1. Tl4Mn3Cl10 in I4/mmm: r2SCAN+U+rVV10 m_n* parallel to the (001) plane 0.43 m_0, m_e*[001] 13 m_0
2. Pb2VO(AsO4)2 in P2_1/c: r2SCAN+U shifted to the HSE06 gap index of refraction at 14° to the a-axis for a wavelength of 589 nm 2.08, refractive index along the b axis at 589 nm 2.09, 589 nm refractive index for polarization 11° off the c-axis 2.16
3. GaAlSeS in P3m1: r2SCAN+rVV10 layer exfoliation energy 14.9 meV Å⁻², energy cost per atom of exfoliating a layer 44 meV/atom, E_exf (lower-energy stacking) 15.8 meV Å⁻², ΔV_vac across the monolayer 0.64 eV
4. CaMgSi in Pnma, at 300 K: r2SCAN 50% thermal conductivity accumulation frequency 89 1/cm, 90% thermal conductivity accumulation frequency 201 1/cm
5. SnSi4C in Imm2, at 8 GPa: PBEsol lowest optical phonon frequency at Γ (imaginary shown as negative) 71.03 1/cm
6. ScRhGe in Pnma, (1 0 1) surface: r2SCAN E_vac − E_F 3.49 eV
7. Bi2InS4F in C2/m: r2SCAN shifted to the HSE06 gap n_∞ 2.77, ε_∞ 7.67, n(589 nm) 3.02, long-wavelength Δn 0.276, 589 nm birefringence 0.364, absorption threshold for vertical transitions at α = 1 μm⁻¹ 2.68 eV
8. SrSc2Pt2 in I4/mmm: r2SCAN absorptive part ε_2 of the interband dielectric function averaged from 800 to 2500 nm 25
9. LaIr4Zn in P-6m2: r2SCAN heat of formation -0.50 eV/atom
10. Sc2MgAl5 in P4/mmm, (111) surface: r2SCAN+rVV10 specific surface energy 1.62 J m-2
11. LaRh2Li4 in I4/mmm: PBEsol calculated band gap 0.00 eV
12. NbZn2 Laves phase, (20-23) surface: r2SCAN specific surface energy 2.12 J m-2
13. Na3Ga(HPO4)(PO4)(OH) in C2/m: r2SCAN shifted to the HSE06 gap n_∞ 1.55, ε_∞ 2.39, n(589 nm) 1.56, long-wavelength Δn 0.024, 589 nm birefringence 0.025, constringence 77
14. a-Al0.82Zr0.18O1.59: r2SCAN+rVV10 (remark: a learned potential made the glass) Cahill minimum lattice thermal conductivity at 300 K 1.4 W/m-K, high-temperature minimum thermal conductivity (Cahill model) 1.8 W/m-K, longitudinal acoustic velocity 7.58 km s⁻¹, transverse acoustic velocity 4.15 km s⁻¹
15. NaFe(SeO3)2 in Pnma: r2SCAN+U mean atoms-in-molecules (AIM) charge on Na 0.91 e, mean atoms-in-molecules (AIM) charge on Fe 2.01 e, mean atoms-in-molecules (AIM) charge on Se 2.08 e, mean atoms-in-molecules (AIM) charge on O -1.18 e
16. Y2Ni4GeSi3 in P-4m2: r2SCAN (remark: metallic, and in good metals electrons carry most of the heat) ratio of bulk modulus to shear modulus 2.06, longitudinal wave velocity 6.16 km s⁻¹, shear-wave speed c_s 3.35 km s⁻¹, mean acoustic wave velocity 3.73 km s⁻¹, Debye temperature 451 K, κ_ph,min 1.2 W/m-K
17. Y2NiCoO6 in P2_1/c, at 600 K: r2SCAN+U a-axis phonon thermal conductivity κ_ph 3.6 W/m-K, κ_ph ∥ b 3.5 W/m-K, κ_L along c 4.0 W/m-K
18. 2H-NbSe2, isolated Ta solute atom: r2SCAN+rVV10 (remark: it replaces Nb; with a chemical potential of -2.67 eV for the replaced atom) heat of solution ΔH_sol from the pure element -2.47 eV
19. Bi4S3 in R-3m: LDA density of states within about 0.4 eV of the Fermi energy 0.157 states/eV per atom
20. Ca2Pd3AgAs4 in P-4m2: r2SCAN shortest Pd–As distance 2.44 Å, shortest Ag–As distance 2.63 Å, shortest Ca–As distance 3.27 Å
21. SrAg2Ge2 in I4/mmm: r2SCAN Sr phonon band center 108 1/cm, Ag phonon band center 89 1/cm, Ge phonon band center 147 1/cm
22. Mg2GeO4 in Imma: r2SCAN heat of formation -2.57 eV/atom
23. Zr3SeS5 in Pnma: a learned potential, harmonic, on a structure that the potential relaxed and DFT didn't lowest Γ-point optical phonon frequency from a machine-learned potential (negative if imaginary) 14 1/cm, ω_max(Γ) (MLIP, no LO-TO splitting) 417 1/cm, minimum phonon frequency over cell-doubling q-points with a machine-learned interatomic potential (negative values denote imaginary frequencies) 8 1/cm, frequency of the most unstable phonon mode with a machine-learned interatomic potential (negative, or 0 if all modes are stable) 0 1/cm, upper limit of the phonon spectrum predicted by an ML potential 418 1/cm, MLIP-predicted mean phonon wavenumber 207 1/cm
24. 2H-YCuO2, oxygen vacancy (V_O), in the growth that favours it most: r2SCAN with HSE06 band edges (remark: further charges may be stable) formation energy for E_F in the middle of the band gap 3.96 eV